trigonal Ac3Ni2AlO9 in P-3m1 by r²SCAN -> ⟨μ_spin(Ni)⟩ including induced moments 1 μ_B
tetragonal PuBrF in P4/nmm by HSE -> calculated smallest direct gap 0.55 eV
Cs2Pb2O3 in I213 by r2SCAN+rVV10 -> E_above_hull 0.0 meV atom⁻¹, energy of cohesion 3.76 eV atom⁻¹, density ρ 6.63 g/cm^3, formation enthalpy with spin-orbit coupling -1.379 eV atom⁻¹
cubic La2BiScSe6 in Fm-3m, at p = 1 GPa by HSEsol -> calculated lowest direct bandgap 1.343 eV
Zr2RhAu6 in C2/m, (100) surface, 12.0 Å film by HSE12s -> DOS within ~0.2 eV of E_F 0.513 states/eV per atom
rhombohedral Ti3Co4Cu in R-3m by r²SCAN (remark: metallic, and in good metals electrons carry most of the heat) -> Pugh's ratio B/G 2.08, compressional wave velocity 6.10 km s⁻¹, shear sound velocity 3.30 km s⁻¹, mean sound velocity v_m 3.69 km s⁻¹, characteristic Debye temperature Θ 473 K, κ_min 1.3 W m-1 K-1
tetragonal Fe4MnRuPt4Ni2 in P4mm by HSE12s -> calculated band gap 0.00 eV
alpha-MoO3 in Pnma, +1.6% biaxial strain in the (100) plane by HSE06+BSE -> binding energy of the lowest zero-momentum exciton 1.321 eV, excitation energy of the lowest-lying bright excitonic state 3.681 eV, index of refraction n at a wavelength of 589 nm accounting for electron-hole attraction 2.458; vs observed: unstrained MoO3 (Pnma): refractive index 2.3
orthorhombic BaMg4Ag(001) slab in Pmma by r²SCAN -> vacuum work function 2.25 eV
β-W(100) on hexagonal BN(0001) by r2SCAN+rVV10 (remark: this method failed a lab check: work of separation) -> work of separation 0.54 J m⁻²
monoclinic Ag3SbSe2S2 in C2 by r2SCAN+rVV10 -> E_form -0.14 eV atom⁻¹
double perovskite Ba2InSbO6, Sn substitutional on In, at the allowed chemical potentials that minimize its formation energy by r2SCAN with HSE06 band edges (remark: Its formation energy is below zero at every Fermi level, so either the crystal takes up this defect in bulk, or a competing phase that would limit it isn't listed) -> defect formation energy at mid-gap -1.46 eV
orthorhombic Li2ZnCl4 in Pnma by r²SCAN -> calculated band gap 5.44 eV
beta-Li3TaO4 in C2/c, CB electrons by HSE06 + spin-orbit coupling -> S (600 K, doping 1e+18 cm⁻³) -747 μV/K, S (600 K, doping 1e+19 cm⁻³) -549 μV/K, S (600 K, doping 1e+20 cm⁻³) -354 μV/K, S (600 K, doping 1e+21 cm⁻³) -175 μV/K
Ga2NSb in Pmc21, +2.4% uniaxial strain along [100], other dimensions held by GGA-PBEsol -> calculated band gap 0.00 eV
monoclinic Sr2Zn2As3 in C2/m, biaxial ε_∥ = -3.6%, (001) plane by HSE -> calculated lowest direct bandgap 0.523 eV